{"compound": "YScInGaN₄", "space_group": "Pm, no. 6", "method": "PBEsol", "average volume per atom [Å3/atom]": 15}
{"compound": "Pd₂InSn₂", "space_group": "P4/mbm, no. 127", "method": "r2SCAN", "average volume per atom [Å3/atom]": 20}